We ran r2SCAN on CrFe2Pd9 intermetallic (space group P4/mmm) and found that its Cr magnetic moment is -3.47 μ_B and its Fe magnetic moment is 3.54 μ_B.
We ran PBEsol on K2SnHfSe4 (space group Imma) and found that its formation energy is -1.09 eV atom⁻¹.
When bismuth substituting for tin (BiSn) in TaSn2 intermetallic (space group P3112) (1/18 substitution) is calculated with optB88-vdW, the density of states within about 0.4 eV of the Fermi energy is 0.446 states/eV per atom.
We ran r2SCAN+rVV10 on LiRaLaS3 (lithium radium lanthanum sulfide) (space group Pnma) and found that its formation energy is -2.23 eV atom⁻¹.
When Co2Rh5Pt2 (space group C2/m) is calculated with r2SCAN, the Co magnetic moment is 2.28 μ_B and the Pt magnetic moment is 0.30 μ_B.
When Ca4Bi2Sb (calcium bismuth antimonide) (space group I-42d) is calculated with r2SCAN+rVV10, the plasma frequency is 1.91 eV, the RMS Fermi velocity is 2.49 ×10⁵ m/s, the ρλ is 38.1 ×10⁻¹⁶ Ω m², the minimum plasma frequency is 1.82 eV, the largest principal plasma frequency is 1.95 eV and the ρ × λ (best axis) is 36.1 ×10⁻¹⁶ Ω m².
When TiPH (space group F-43m) is calculated with HSE06, the mean atomic volume is 14.1 Å3/atom.
When FeCo2Ni9 intermetallic (space group P4/mmm) is calculated with r2SCAN + SOC, the Co orbital moment for magnetization along the c axis is 0.091 μ_B and the orbital moment per Co atom (M ∥ a) is 0.090 μ_B.
We ran r2SCAN on In in place of Si at the interface of C49-TiSi2(021) on Si(110) (1.19×10¹⁴ per cm²) (remark: the contact is strongly strained; a lone dopant may differ; an idealized interface; this method failed its lab check) and found that its site energy w.r.t. the main interface site (substitutional, bulk-like Si) is 1.47 eV, its ΔE vs. main interface site (Si site, atomic layer 5 of Si) is 1.33 eV, its solute energy relative to the main interface site (Si site, third atomic layer on the Si side) is 1.02 eV, its total energy with the impurity replacing Si in the first atomic layer of Si minus that with it at the main interface site is 0.00 eV and its impurity energy on the silicon sublattice deep inside C49-TiSi2, measured from the main interface site is 1.00 eV.
We ran r2SCAN shifted to the HSE06 gap on CaAgScSe3 (calcium silver scandium selenide) (space group Cmcm) and found that its refractive index n_a at 589 nm is 3.19, its real part of the refractive index for E ∥ b at 589 nm is 3.11 and its refractive index n in the crystallographic c direction at λ = 589 nm is 3.15.
When Sr2Pd2Si (space group Fdd2) is calculated with r2SCAN, the mean atomic volume is 23.5 Å3/atom.
When RbAsO2 (space group Pbcm) is calculated with r2SCAN, the electron polaron coupling constant α is 6.78, the α_h is 7.29 and the averaged LO-phonon energy E_LO is 43 meV.